Simulation summary

* Co2As2O7 in P1, no. 1: r2SCAN+U number of electrons in occupied 2p states per O atom 5.1, mean energy of the filled oxygen 2p states measured from the valence band edge -3.40 eV
* K5CuP2 in R-3m, no. 166: r2SCAN + spin-orbit coupling spin splitting of the valence band 0.00 meV, valence-band spin-splitting constant 0.00 eV Å, spin splitting of the conduction band 0.00 meV, spin-splitting coefficient αCB 0.00 eV Å
* ordered BeSe0.5S0.5 in R3m, no. 160: r2SCAN meta-GGA calculated energy band gap 3.05 eV
* ScTi2N3(011) surface in Immm, no. 71, Sc-terminated, with N beneath and, on the other side, N-terminated, with Ti, N and Ti beneath: r2SCAN meta-GGA mean E_surf 2.60 J m-2, mean direction-averaged surface stress (tensile positive) 1.5 N/m
* AgCd2GaS4 in I-42m, no. 121, point defect Mg(Ga), in the growth limit that most favours this defect: r2SCAN with HSE06 band edges (remark: further charges may be stable) defect formation energy at the valence band maximum (q = +1) 1.66 eV, defect formation energy at the valence band maximum (q = 0) 1.41 eV, defect formation energy at the valence band maximum (q = -1) 1.61 eV
* gamma-Sr2GeSe4, point defect V(Ge), in the growth limit that most favours this defect: r2SCAN+rVV10 with HSE06 band edges midgap formation energy 2.39 eV
* BaAg2GaS4 in I222: r2SCAN meta-GGA reflectance at 450 nm 18 %, reflectance at 550 nm 13 %, reflectance at 633 nm 15 %, reflectance at 650 nm 15 %
* AgCuAlInS4 in I-4, no. 82: HSE06 hybrid DFT cell volume per atom 21.4 A^3/atom
* Zn2Pb3S3Se2 in R-3m, no. 166: DFT (PBEsol) minimum optical phonon frequency ω_min at the Γ point (imaginary modes negative) 29.66 cm^-1
* V2RuN in R3m, no. 160: r2SCAN meta-GGA L* (CIELAB colour) 86, CIELAB a* 1, CIELAB b* (+ yellow, − blue) 0.00, chroma (C*ab) 2
* Cs4PoSe in P4/mmm, no. 123: HSE06 hybrid DFT calculated minimum direct band gap 2.32 eV, calculated fundamental gap including spin–orbit effects 1.84 eV, calculated lowest direct energy gap with spin–orbit effects 1.84 eV
* ordered CaIn0.5Ga0.5 in P4/mmm, no. 123: r2SCAN meta-GGA Re εr at 633 nm wavelength -13, imaginary part of the dielectric function at 633 nm 11